Formula  Space group  Method  Result
Mo3OsIr3  P63/m  r2SCAN+rVV10  unit-cell volume (Z = 2) 204.1 Å³
Ti4As4TeSe3  C2  DFT-r2SCAN  cell volume V 446.7 Å³; number of formula units Z 2
Hg$_{8}$SSe$_{7}$  #156  DFT-PBEsol  volume of the unit cell 454.6 Å³; number of atoms in the cell 16
CaSr3  Pm-3m  DFT-PBE  unit cell volume 205.7 Å³; number of atoms in the cell 4
Pd2Au5Ag2  C2/m  DFT-PBEsol  unit cell volume (Z = 2) 293.3 Å³; volume per atom 16.30 Å³
LiCsO  #63  DFT-PBEsol  unit cell volume 303.5 Å³; number of atoms in the cell 12
HfScBeLuO$_{6}$  #4  DFT-r2SCAN  unit cell volume 229.4 Å³; number of formula units Z 2
CuAu-ordered AlGaN$_{2}$  -  DFT-HSE06  unit-cell volume (4 atoms) 43.52 Å³
In$_{2}$CdN$_{2}$  #194  DFT-r2SCAN  unit cell volume (10 atoms) 160.2 Å³; volume per atom 16.02 Å³
MgScB$_{4}$  #191  DFT-r2SCAN  cell volume V 58.98 Å³; number of formula units Z 1
BiSnBa$_{2}$O$_{6}$  #225  MACE-MPA-0 (machine-learned potential)  unit cell volume (Z = 4) 640.4 Å³
Li3MgB6C6  P-31m  DFT-r2SCAN  unit cell volume 138.4 Å³; number of atoms in the cell 16